DFT results

Si₃Ge (210) [diamond structure (310)] grown on MnO₂ (100) by r²SCAN+rVV10 with HSE06 band edges => barrier height for holes going from Si₃Ge to MnO₂ 1.21 eV, barrier height for electrons going from MnO₂ to Si₃Ge 0.26 eV
rock-salt calcium sulphide (Fm-3m, no. 225), N-for-S substitution by r²SCAN with HSE06 band edges (remark: further charges may be stable) => charge-state transition level (2+/0) referenced to the VBM 0.59 eV, charge-state transition level (2+/0) under the CBM 2.82 eV, charge-state transition level (0/-) referenced to the VBM 1.41 eV, charge-state transition level (0/-) under the CBM 2.01 eV
RbCu2TaTe4 (Ama2), electrons by r²SCAN + SOC (remark: The undoped crystal's own electrons and holes change the coefficient by 10 μV/K or more up to 10¹⁸ per cm³ at 900 K, and the second set's often at heavier doping and lower temperature too. Those values hang on the gap, and on giving electrons and holes the same relaxation time. r2SCAN usually makes a gap too narrow. HSE06 gives these bands a gap of 1.70 eV) => Seebeck coefficient at 600 K and a carrier concentration of 1e+18 cm⁻³ -740 μV/K, Seebeck coefficient at 600 K and a carrier concentration of 1e+19 cm⁻³ -542 μV/K, Seebeck coefficient at 600 K and a carrier concentration of 1e+20 cm⁻³ -344 μV/K, Seebeck coefficient at 600 K and a carrier concentration of 1e+21 cm⁻³ -147 μV/K
WSnS2Se2 (P-6m2), In substituting for Sn, 1 in 4 by r²SCAN+D3(BJ) => average DOS within approximately ±0.4 eV of the Fermi level 0.242 states/eV per atom
L21 TmPd₂In by r²SCAN => bulk elastic modulus 121 GPa
orthorhombic Ba₅Ti₂As₆ (Pbam, no. 55) by r²SCAN+rVV10 => Ti-site Vzz -2.04 ×10²¹ V/m², ηQ(Ti) 0.75, magnitude of the Ti quadrupole coupling constant 12.2 MHz, highest ν_NQR(Ti) 2.46 MHz
beta-tellurium(VI) oxide, Nb-for-Te substitution by HSE => charge-state transition level (3+/2+) referenced to the VBM 0.88 eV, charge-state transition level (3+/2+) under the CBM 2.05 eV, charge-state transition level (0/-) referenced to the VBM 1.08 eV, charge-state transition level (0/-) under the CBM 1.85 eV
alpha-lithium nitridoborate, hole transport by HSE06 + SOC => Seebeck coefficient at 900 K and a carrier concentration of 1e+18 cm⁻³ 781 μV/K, Seebeck coefficient at 900 K and a carrier concentration of 1e+19 cm⁻³ 583 μV/K, Seebeck coefficient at 900 K and a carrier concentration of 1e+20 cm⁻³ 385 μV/K, Seebeck coefficient at 900 K and a carrier concentration of 1e+21 cm⁻³ 190 μV/K
tetragonal ZrSb₄O₁₂ (I4/mmm, no. 139) by HSE => calculated band gap 3.0 eV
Y4BiS2 (Cmcm) by r²SCAN => volume per atom 25 Å³ per atom
Ni3Ti-type TiPd₃, dilute Mn dopant by r²SCAN (remark: it replaces Ti; with a chemical potential of -2.16 eV for the replaced atom) => ΔH_sol (elemental solute reference) -1.69 eV
trigonal NdHfAl₂ (P-3m1, no. 164) by r²SCAN (remark: 4f moments left out; the magnetic order is undecided) => maximum magnetic moment on an individual atom 0.20 Bohr magnetons, saturation magnetization 0.05 T, abs((N_↑ − N_↓)/(N_↑ + N_↓)) at EF 26 %, energetic preference for ferromagnetism over the lowest-lying alternative ordering 1 meV per magnetic atom
half-Heusler yttrium platinum antimonide, H at an interstitial site by r²SCAN with HSE06 band edges => charge-state transition level (+/-) referenced to the VBM 0.21 eV, charge-state transition level (+/-) under the CBM 0.58 eV
Gd2C3 (I-43d) by r²SCAN => elastic modulus c11 230 GPa, elastic modulus c12 60.2 GPa, elastic modulus c44 63.0 GPa
tetragonal Cd₄BeSe₅ (I-4, no. 82), hole transport by r²SCAN + SOC => Seebeck coefficient at 300 K and a carrier concentration of 1e+18 cm⁻³ 518 μV/K, Seebeck coefficient at 300 K and a carrier concentration of 1e+19 cm⁻³ 323 μV/K, Seebeck coefficient at 300 K and a carrier concentration of 1e+20 cm⁻³ 147 μV/K, Seebeck coefficient at 300 K and a carrier concentration of 1e+21 cm⁻³ 49 μV/K
orthorhombic barium difluoride (Pnma, no. 62) by r²SCAN => frequency of the strongest IR mode 148 cm-1, band strength A of the most intense IR absorption 167 km/mol, total IR intensity 682 km/mol, highest infrared-active longitudinal optical mode frequency 377 cm-1; vs measured: BaF2 (fluorite, Fm-3m): zone-centre LO phonon = 319 cm⁻¹